trigonal Cs3Bi2Br9 by r2SCAN → cell volume (14 atoms) 556.5 Å³
Ge7Si5C2 (space group R3m, No. 160) by r2SCAN → unit cell volume (hexagonal axes) 783.4 Å³, number of formula units Z 3
L12 Pd3Pt by PBE → unit cell volume 61.29 Å³, number of atoms in the cell 4
cubic CsPbF3 by LDA → unit cell volume 105.0 Å³, number of formula units Z 1, volume per atom 21.00 Å³
CoNb4SiTe4 (space group Ibam, No. 72) by r2SCAN+rVV10 → unit cell volume (40 atoms) 933.2 Å³
Pa2GeO6 (space group P-1, No. 2) by r2SCAN → unit cell volume (36 atoms) 512.6 Å³
BiSb (space group R3m, No. 160) by vdW-DF-C09 → unit cell volume (hexagonal axes) 198.0 Å³, number of atoms in the cell 6
Pd3MnPtNi7 (space group Pmm2, No. 25) by PBEsol → unit cell volume 145.7 Å³, number of atoms in the cell 12
Cd6S5Te (space group P3m1, No. 156) by PBEsol → volume of the unit cell (12 atoms) 314.7 Å³
ZrHf3O8 (space group Pmmm) by PBEsol → volume of the unit cell (12 atoms) 149.2 Å³
gamma''-NbNi3 (space group I4/mmm) by PET-OMAD-S (machine-learned potential) → cell volume V 95.28 Å³, number of formula units Z 2
cubic BP by r2SCAN+D3 → conventional cell volume (Z = 4) 92.24 Å³
As2Al2N3P (space group Pmm2, No. 25) by r2SCAN → volume of the unit cell 113.9 Å³, number of atoms in the cell 8, volume per atom 14.23 Å³
CaPtO3 (space group P6322, No. 182) by r2SCAN → unit-cell volume (Z = 2) 137.5 Å³, volume per atom 13.75 Å³
Ge3MoN3 (space group P-3m1) by r2SCAN → volume of the conventional unit cell 930.3 Å³, number of formula units Z 10, volume per atom 13.29 Å³
GeSSe (space group Pc, No. 7) by PBEsol → volume of the unit cell (Z = 4) 301.2 Å³
YScAlN3 (space group C2/c, No. 15) by PET-OMat-S (machine-learned potential) → conventional cell volume (24 atoms) 282.2 Å³
ordered Hg0.25Mg0.75Te0.5Se0.5 (space group Cmm2, No. 35) by MS0 → unit cell volume 486.3 Å³, number of atoms in the cell 16
Ti3InO (space group Cmcm, No. 63) by r2SCAN → unit cell volume 298.7 Å³, number of formula units Z 4
SrTi2HfO6 (space group P4/mmm, No. 123) by r2SCAN → unit cell volume 114.9 Å³, number of atoms in the cell 10
ordered Sn0.75Si0.25 (space group P-4m2, No. 115) by PBEsol → conventional cell volume (4 atoms) 122.8 Å³
Au3Cd (space group I4/mmm, No. 139) by r2SCAN → volume of the unit cell 288.6 Å³, number of atoms in the cell 16
ordered KHf0.75Ti2.25N4 (space group Pm, No. 6) by r2SCAN → unit cell volume (32 atoms) 376.0 Å³
Ga3SbAs2 (space group P3m1, No. 156) by PET-OMat-S (machine-learned potential) → volume of the conventional unit cell (Z = 1) 155.3 Å³
Ni3IrO6 (space group R3, No. 146) by r2SCAN → unit cell volume (hexagonal axes) 291.3 Å³, number of formula units Z 3, volume per atom 9.710 Å³
CoNiGeSi (space group Pmm2, No. 25) by PBEsol → cell volume V (Z = 1) 47.28 Å³
GaAl5N3As3 (space group P3m1, No. 156) by PET-OMat-S (machine-learned potential) → unit cell volume (Z = 1) 195.7 Å³
rutile TaO2 by MACE-MPA-0 (machine-learned potential) → cell volume V 71.71 Å³, number of formula units Z 2
Sc12Hf6Ti6C17 (space group P-3m1, No. 164) by r2SCAN → unit cell volume 590.0 Å³, number of atoms in the cell 41, volume per atom 14.39 Å³
Al2Ni (space group P-3m1, No. 164) by MEAM (force field) → unit-cell volume 42.20 Å³, number of formula units Z 1
CuBe30BSe32 (space group Pmm2) by HSE06 → volume of the conventional unit cell 1091 Å³, number of formula units Z 1
GeMoO4 (space group I41md) by MACE-MPA-0 (machine-learned potential) → cell volume 266.0 Å³, number of formula units Z 4